| compound | symmetry | theory | result |
|---|---|---|---|
| tetragonal Cs2Cu2TiTe4 | P42/mcm | PBE | cell volume 606.4 Å³; number of formula units Z 2; volume per atom 33.69 Å³ |
| antifluorite lithium oxide | - | r²SCAN | unit-cell volume (12 atoms) 95.64 Å³; volume per atom 7.970 Å³ |
| monoclinic NiMn5N5 | C2/m | r²SCAN | cell volume V (22 atoms) 211.4 Å³ |
| tetragonal WCo3Si5 | I-4m2 | LDA | cell volume V (Z = 2) 231.6 Å³; volume per atom 12.86 Å³ |
| hexagonal lithium iodide (LiI) | P63/mmc | PBEsol | unit-cell volume 102.3 Å³; number of atoms in the cell 4 |
| tetragonal CaZn5B2N6 | I4/mmm | PBE | unit-cell volume (28 atoms) 322.5 Å³ |
| tetragonal Au2PdAl | P4/mmm | r²SCAN | conventional cell volume (4 atoms) 63.60 Å³ |
| LaCu4Al | Cmmm | r²SCAN | unit cell volume 194.5 Å³; number of formula units Z 2; volume per atom 16.21 Å³ |
| TiTaIr6B | P4/nmm | r²SCAN | unit cell volume (Z = 2) 250.4 Å³ |
| Gd3FeCo | C2/m | PBE+U | unit cell volume (20 atoms) 476.2 Å³ |
| rock-salt sodium iodide | - | vdW-DF3-opt2 | cell volume 263.4 Å³; number of formula units Z 4; volume per atom 32.93 Å³ |
| rhombohedral PbPtF6 | R-3m | SevenNet-0 (machine-learned potential) | volume of the conventional unit cell (hexagonal axes) 342.3 Å³; number of formula units Z 3 |